DFT results

Within r²SCAN, SrCuS₂ in Cmcm, #63 is found to have an elastic shear modulus of 23.9 GPa, a Young's modulus of 62.2 GPa, a ν of 0.30, a density of 3.88 g/cc, a hydrostatic bulk modulus of 47.8 GPa and a universal anisotropy index A^U of 2.9. Within r2SCAN with HSE06's shift, amorphous silicon boron oxynitride (B/(Si+B) = 0.08, N/(N+O) = 0.89) (remark: a learned potential made the glass) is found to have a calculated band gap energy by the Tauc method of 4.521 eV and an index of refraction (n) for 633 nm light of 1.992.